G₀W₀@r2SCAN run on PtAu4 (R-3m) finished: lifetime of electrons at 2 eV by G0W0 = 14.3 fs, inelastic mean free path of electrons at 2 eV by G0W0 = 18.7 nm, inelastic mean free path of electrons at 5 eV by G0W0 = 3.8 nm, lifetime of holes at 2 eV by G0W0 = 7.2 fs, inelastic mean free path of holes at 2 eV by G0W0 = 2.6 nm